First-principles data

Zn2(NH2)F3 (space group Pmmn) by derived from HSE06, and from the study of self-trapping (r²SCAN+rVV10, with the carrier's self-interaction removed), with any spin-orbit correction => theoretical band gap, with any spin-orbit shift, less the depth of the self-trapped hole's level 3.05 eV
RbNaGe$_2$O$_5$ (space group P2$_1$/c, monoclinic) by derived from HSE06, and from the study of self-trapping (r²SCAN, with the carrier's self-interaction removed), with any spin-orbit correction => theoretical band gap, with any spin-orbit shift, less the depth of the self-trapped hole's level 2.57 eV
oxygen difluoride (space group Pnma, orthorhombic) by derived from HSE06, and from the study of self-trapping (r²SCAN+rVV10, with the carrier's self-interaction removed), with any spin-orbit correction => theoretical band gap, with any spin-orbit shift, less the depth of the self-trapped hole's level 4.62 eV